DFT results

## cubic Ag (Fm-3m), at 3 GPa
PBEsol results
electron-phonon interaction constant lambda: 0.113
mean free path l_e of conduction electrons at 300 K: 56.56 nm
experiment: Ag (Fm-3m) at ambient pressure: electron–phonon coupling constant = 0.13 (recommended thermodynamic lambda)

## elpasolite K2NaFeF6
r²SCAN results
ρ: 3.16 g/cm³
signed distance to the hull of all other phases (positive above): -35 meV/atom
cohesive energy: 4.23 eV atom⁻¹

## hexagonal HCdOCl (P63mc), +2.4% strain along [11-20], no Poisson relaxation
PBE0@PBE results
theoretical bandgap energy: 4.56 eV

## hexagonal TiMo2C3 (P63/mmc)
r²SCAN results
ρ: 7.51 g/cm³
cohesive energy: 6.95 eV atom⁻¹
N(E_F): 0.19 per eV per atom

## rhombohedral GaBAsSb (R3m)
LDA results
m_e*: 0.29 m₀

## monoclinic HfSn3S4Se4 (Pm), nanosheet, 2 ML
PBE+D3(BJ) results
cleaving energy: 0.37 J m-2

## cubic SrHfO3
r²SCAN results
volume per atom: 14.0 Å^3/atom

## CaZn2O3 (I4/mmm)
PBEsol results
volume per atom: 11.1 Å^3/atom

## trigonal CaThBe2Si2 (P-3m1)
r²SCAN results
r2SCAN resistivity of a square wire of width 8 nm at 300 K: 53.9 μΩ cm

## chalcopyrite CuBSe2 (I-42d)
r2SCAN+rVV10 results
ρ: 5.77 g/cm³
signed distance to the hull of all other phases (positive above): 33 meV/atom
cohesive energy: 4.15 eV atom⁻¹

## MAX-phase Ti2AlN
phonons alone in PBEsol, at 300 K results
electron MFP at 300 K: 8.7 nm

## hexagonal NaLiO2 (P63/mmc), carriers: electrons
full matrix elements in PBEsol, on HSE06's bands results
electron mobility calculated with full electron–phonon matrix elements: 47 cm2/V·s

## Mn2WF7 (C2/m)
r2SCAN+U results
formation enthalpy: -2.71 eV atom⁻¹

## rock-salt CaO (Fm-3m), uniaxial [111] strain of -0.8%
PBE results
m_e*: 0.58 m₀
experiment: unstrained CaO (phase not stated): electron mass = 0.5 m_e (700 K, Hall mobility)

## tetragonal YCo2Ge2 (I4/mmm)
r²SCAN results
ρ: 7.53 g/cm³
N(E_F): 0.47 per eV per atom

## Sr2TaWO6 (I4/m)
HSE06 results
theoretical min. direct gap: 1.13 eV

## hexagonal Ni2P (P-62m)
r²SCAN results
current spin polarisation (positive for majority spin): 0.0 %
minimum plasma frequency over all directions: 3.53 eV
highest Drude plasma frequency along any direction: 3.88 eV
product of bulk resistivity and electron mean free path: 12.3 10⁻¹⁶ Ω m²
best-axis resistivity scaling figure of merit ρ_0 × λ: 11.8 10⁻¹⁶ Ω m²
resistivity × electron MFP, worst axis: 13.4 10⁻¹⁶ Ω m²

## orthorhombic CdFeTe2 (Pmc21)
r2SCAN+rVV10 results
theoretical min. direct gap: 0.52 eV

## D019 Ni3Sn
PBE results
remark: doubtful
electronic density of states near the Fermi level (within about 0.2 eV): 0.584 states/eV per atom

## Nb2Ir2GaSb (I-42d)
r²SCAN results
ρ: 11.12 g/cm³
signed distance to the hull of all other phases (positive above): -67 meV/atom
cohesive energy: 6.10 eV atom⁻¹

## trigonal WNbCSi (P3m1)
PBEsol results
volume per atom: 13.0 Å^3/atom

## monoclinic Li4UZrN4 (C2/m)
r²SCAN results
largest atomic magnetic moment: 1.41 μB
J_s: 0.00 T
magnitude of the spin polarization at the Fermi level: 0.0 %
E(lowest non-FM order) − E(FM): -4 meV per magnetic atom

## tetragonal NaCuGe4Te5 (I-4)
r²SCAN results
ρ: 5.72 g/cm³
cohesive energy: 3.02 eV atom⁻¹

## orthorhombic Sc2VF9 (Cmmm)
r2SCAN+U results
largest atomic magnetic moment: 1.54 μB
J_s: 0.00 T
E(lowest non-FM order) − E(FM): -8 meV per magnetic atom